Computed values

- RbBeSb (space group P6_3/mmc): PBEsol+D3 lowest zone-center optical phonon frequency (negative if imaginary) 44.07 cm^-1
- Zr2C (space group P-3m1): r2SCAN meta-GGA density ρ 6.18 g/cm^3
- zircon-type HfSiO4, B-N pair (B_Si–N_O): HSE06 hybrid DFT binding energy E_b (positive means attraction) for Fermi level in the middle of the gap -0.60 eV, binding energy E_b (positive means attraction) for Fermi level at the conduction band minimum -0.60 eV, binding energy E_b (positive means attraction) for neutral defects 1.65 eV
- Th5Sn3 (space group P6_3/mcm): r2SCAN meta-GGA number of 6d electrons per thorium atom in filled states 2.9, occupied Th 6d band centre relative to E_F -1.56 eV, number of 5f electrons per thorium atom in filled states 0.4, occupied Th 5f band centre relative to E_F -1.16 eV, number of 5s electrons per tin atom in filled states 1.3, occupied Sn 5s band centre relative to E_F -7.28 eV
- CaY3Pt4 (space group Pm): r2SCAN meta-GGA shear modulus of elasticity 35.2 GPa, elastic modulus 94.4 GPa, lateral contraction ratio ν 0.34, density ρ 10.1 g/cm^3, bulk modulus (K) 97.4 GPa, Ranganathan–Ostoja-Starzewski anisotropy index 0.55
- GdRu2Ge2(1 0 1) surface (space group I4/mmm), terminated by a half layer of Gd over Ru: r2SCAN meta-GGA workfunction 3.72 eV
- MnPt2Se6(2 0 -1) surface (space group C2/m): r2SCAN meta-GGA surface energy 0.22 J m-2
- ZrNbC2 (space group R-3m): r2SCAN meta-GGA λ 0.64, partial λ of the lowest three phonon branches relative to λ_tot 41 %, T_c 6.6 K, superconducting Tc from anisotropic theory 6.9 K, McMillan T_c 7.7 K, Allen-Dynes superconducting critical temperature 7.9 K
- antifluorite Na2O(1 1 1) surface: the study of adsorption in HSE06 (starting from r2SCAN's structures) (remark: at this coverage) ΔE_H* (HSE06) -0.34 eV
- AuRu(PO4)2 (space group P-1): r2SCAN meta-GGA V_zz(Ru) 14.7 ×10²¹ V/m², asymmetry parameter of the electric field gradient at Ru 0.86, Ru quadrupolar coupling constant C_Q (absolute value) 163 MHz, Ru NQR frequency ν_NQR (highest line) 44.2 MHz, V_zz(P) -2.50 ×10²¹ V/m², asymmetry parameter of the electric field gradient at P 0.60
- Sr3Sc2O6 (space group I4/mmm): SevenNet-l3i5 (machine-learned potential) K_0 100 GPa
- MgPdF4 (space group Cmmm): r2SCAN meta-GGA average on-site plus induced spin moment μ_s per Pd 2 μB
- Y2Ni3P4 (space group P-4m2): r2SCAN meta-GGA (remark: metallic, and in good metals electrons carry most of the heat) electronic thermal conductivity from the Wiedemann–Franz law at 300 K 23 W/mK, K/μ 1.58, longitudinal sound velocity 6.71 km s⁻¹, sound velocity v_T (shear mode) 3.93 km s⁻¹, mean sound velocity v_m 4.36 km s⁻¹, Debye temperature θ_D 525 K, amorphous limit of the lattice thermal conductivity 1.3 W/mK
- Sc6SiP2Te3 (space group C2/m): r2SCAN meta-GGA average Bader volume per Sc atom 11.6 Å3, average Bader volume per Si atom 31.0 Å3, average Bader volume per P atom 29.2 Å3, average Bader volume per Te atom 36.2 Å3
- Y2AuIn3 (space group Pmm2): r2SCAN meta-GGA magnetization 0.027 T, spin polarisation at the Fermi level -10 %
- ZnPtTaO6 (space group P4_2nm): r2SCAN meta-GGA single-crystal elastic constant C11 235 GPa, single-crystal elastic constant C12 185 GPa, single-crystal elastic constant C13 159 GPa, single-crystal elastic constant C33 386 GPa, single-crystal elastic constant C44 71.1 GPa, single-crystal elastic constant C66 158 GPa